compound; space group; theory; remark; net magnetic moment per formula unit [μB]
SrLaMnTaO6; Pc, #7; r2SCAN+U; -; 0.00
Al6Ge4O15; R3, #146; DFT (r2SCAN); -; 0.00
Ba3CoSb2O9; P63/mmc, #194; PBE+U; other calculations of this phase find no net moment; 3.0
Ba5Mn3O10; I4/mmm, #139; PBE+U; another spin order may be lower; 11.00
AcTiO3; Pm-3m; DFT (r2SCAN); -; 0.00
Na3ZnGaO4; Pc, #7; DFT (r2SCAN); -; 0.00
Y3In5S12; P2/c, #13; DFT (r2SCAN); -; 0.00
Pb2InS2I; P3m1, #156; r2SCAN+rVV10; -; 0.00
Mn3FeNi12; P4/mmm; PW91; -; 18.6
Ba4TiIr2O12; P63mc; DFT (r2SCAN); the magnetic order is undecided; 0.00
Pd7CdAs2; I4/mmm, #139; DFT (r2SCAN); -; 0.00
RhZnGa; Pnma; DFT (r2SCAN); -; 0.00
RuCu4Ni4; I4/mmm, #139; DFT (PBEsol); another spin order may be lower; 3.33
NaTi3W2N6; R-3m; DFT (r2SCAN); -; 0.00
Cs2RbAg2F7; I4/mmm, #139; DFT (r2SCAN); -; 0.00
HfTiCrMn3; R-3m, #166; DFT (r2SCAN); -; 3.29
Ti3NbSb2; P-4m2; DFT (PBEsol); -; 0.00
lithium chloride; P63mc, #186; DFT (r2SCAN); -; 0.00
La2Cr2O3Se2; I4/mmm, #139; r2SCAN+SOC; not the ground state; 8.00
B2TeO6; P-1, #2; r2SCAN+rVV10; -; 0.00
ZnWO4; F-43m; DFT (r2SCAN); -; 0.00
Co3Pt; Pmmn, #59; DFT (r2SCAN); -; 5.97
Na3Cd3OsO8; R-3m; DFT (r2SCAN); -; 1.00
HgZnIn4Se8; F-43m, #216; r2SCAN+rVV10; -; 0.00
Mg7CdZn24O32; P1, #1; r2SCANh; -; 0.00
Y3Fe2Hg; P4/mmm, #123; TASK; not the ground state; 3.85
monoclinic HfO2; P21/c; hybrid DFT (HSE06); -; 0.00
Zr3TiN4; Pm-3m; DFT (r2SCAN); -; 0.00
Lu4Fe3O12; C2, #5; r2SCAN+U; -; 2.00
iron monoboride; Pnma, #62; DFT (PBE); -; 1.2
RbAg2As; I41/amd, #141; r2SCAN+rVV10; -; 0.00
NaLiAl2O4; R-3m, #166; DFT (r2SCAN); -; 0.00